Computed values

* Al3Fe (Pm-3m): MEAM (force field) unit cell volume 58.39 Å³, number of atoms in the cell 4, volume per atom 14.60 Å³
* Nb2Os3Sn2 (R3m): r2SCAN unit cell volume (hexagonal axes) 374.8 Å³, number of atoms in the cell 21
* lanthanum tantalate (LaTaO4) (P2/c): PET-MAD-S 1.6 (machine-learned potential) unit cell volume (Z = 2) 164.7 Å³
* Ti14Ge3N12 (P-6m2): r2SCAN unit cell volume (29 atoms) 309.1 Å³, volume per atom 10.66 Å³
* NaCrF6 (R-3): r²SCAN+U unit cell volume (hexagonal axes) 327.1 Å³, number of atoms in the cell 24
* CaSb2F12 (P-1): HSE06+D3 unit cell volume 225.2 Å³, number of formula units Z 1
* K4ZnMnV4O14 (C2/m): r²SCAN+U unit cell volume 805.4 Å³, number of atoms in the cell 48
* AgAuAl (R3m): EAM (force field) (remark: doubtful: it relaxed to a cell whose proportions differ from the given one's by over 8%) unit cell volume (hexagonal axes) 152.4 Å³, number of formula units Z 3, volume per atom 16.93 Å³
* SnSi3O8 (P2/m): rigid-ion Morse (force field) unit cell volume 110.2 Å³, number of formula units Z 1
* LuNiSi3 (Cmmm): r2SCAN unit cell volume (20 atoms) 312.4 Å³, volume per atom 15.62 Å³
* gamma-zirconium monohydride (P42/mmc): PBEsol unit cell volume 50.83 Å³, number of atoms in the cell 4, volume per atom 12.71 Å³
* Ti2MnCu (Fm-3m): r2SCAN unit cell volume 216.8 Å³, number of formula units Z 4